DFT results

r2SCAN+rVV10 run on monoclinic PuLiCl5 (C2/c, No. 15) finished: site moments (Pu) = 3.86 μB
r2SCAN meta-GGA run on orthorhombic Eu3O4Br (Cmcm, No. 63) finished: bulk modulus = 98 GPa